DFT results

BiCu3O4 (Pm-3n) by r2SCAN+U => sizes of spin moments (with spin-orbit coupling, Cu) 0.43 μB, sizes of spin moments (with spin-orbit coupling, O) 0.20 μB, net spin moment (with spin-orbit coupling) 2.00 μB per formula unit
barium cobalt tungsten oxide (BaCoWO₆) (C2) by r2SCAN+U => sizes of spin moments (with spin-orbit coupling, Co) 1.00 μB
lithium tungsten fluoride (Li₂WF₆) (P4₂/mnm) by r2SCAN+U => sizes of spin moments (with spin-orbit coupling, W) 0.90 μB, net spin moment (with spin-orbit coupling) 1.94 μB per formula unit
manganese iridium silicide (MnIrSi) (Pnma) by r2SCAN => sizes of spin moments (with spin-orbit coupling, Mn) 3.83 μB
platinum vanadium telluride (PtVTe₄) (C2/m) by r2SCAN+rVV10 => sizes of spin moments (with spin-orbit coupling, V) 1.87 μB, net spin moment (with spin-orbit coupling) 1.78 μB per formula unit
HfTiSi (P4/nmm) by r2SCAN => sizes of spin moments (with spin-orbit coupling, Ti) 0.63 μB
cesium plutonium fluoride (CsPuF₅) (C2/c) by r2SCAN => sizes of spin moments (with spin-orbit coupling, Pu) 3.30 μB, net spin moment (with spin-orbit coupling) 3.85 μB per formula unit
CePtSn (P-62m) by r2SCAN => sizes of spin moments (with spin-orbit coupling, Ce) 0.99 μB, net spin moment (with spin-orbit coupling) 1.10 μB per formula unit
sodium gadolinium tungsten oxide (NaGd₂WO₆) (C2/m) by r2SCAN+U => sizes of spin moments (with spin-orbit coupling, Gd) 6.82 μB, sizes of spin moments (with spin-orbit coupling, W) 0.41 μB
Mg2RuIr5B2 (P4/mbm) by r2SCAN => sizes of spin moments (with spin-orbit coupling, Ru) 1.40 μB
NpCl₃F (C2/m) by r2SCAN+rVV10 => sizes of spin moments (with spin-orbit coupling, Np) 2.28 μB, net spin moment (with spin-orbit coupling) 2.86 μB per formula unit